First-principles data

Compound, Symmetry, Method, Result
InAl₂As₂Bi, "P3m1, trigonal", PBEsol+D3(BJ), conventional cell volume 159.6 Å³; number of formula units Z 1
Hg2P2Se6, C2/m, r²SCAN+rVV10, conventional cell volume (Z = 2) 543.0 Å³; volume per atom 27.15 Å³
CaCuHg₂In₂, "Pmma, orthorhombic", r2SCAN meta-GGA, unit cell volume 270.2 Å³; number of formula units Z 2
EuCu₃O₄, "Pm-3n, cubic", r²SCAN+U, unit-cell volume (16 atoms) 181.8 Å³
Nb₂SiC, "P6₃/mmc, hexagonal", r2SCAN meta-GGA, conventional cell volume (Z = 2) 111.2 Å³
Si₂Ge₃C, "Imm2, orthorhombic", GFN1-xTB (tight binding), unit cell volume (Z = 2) 233.7 Å³; volume per atom 19.47 Å³
CdAt₂, "R-3m, rhombohedral", r²SCAN+D3(BJ), unit cell volume (hexagonal axes) 701.4 Å³; number of formula units Z 6; volume per atom 38.97 Å³
Pb₂GeTeSe₂, "P3m1, trigonal", r²SCAN+rVV10, unit-cell volume (6 atoms) 170.4 Å³
CdHgGeSe₄, "I-4, tetragonal", MACE-MPA-0 (machine-learned potential), unit cell volume (Z = 2) 397.7 Å³
NaSrHfNbO₆, "P4₂/mmc, tetragonal", MACE-MPA-0 (machine-learned potential), volume of the conventional unit cell (Z = 2) 271.9 Å³
HfSi, "C2/c, monoclinic", PET-OMat-S (machine-learned potential), cell volume V (8 atoms) 137.1 Å³; volume per atom 17.14 Å³
NaInBi₂, "P4/mmm, tetragonal", r2SCAN meta-GGA, volume of the conventional unit cell (4 atoms) 115.6 Å³